Simulation summary

Formula, Space group, Functional, Computed minimum direct band gap [eV]
CuB4AsS3, "Pm, no. 6", DFT-HSE06, 1.97
CuGaBr4, "I-4, no. 82", DFT-HSE06, 3.38
CsAu2As, Cmcm, DFT-HSE06, 1.67
Ca2ThI6, P21/m, DFT-HSE06, 0.69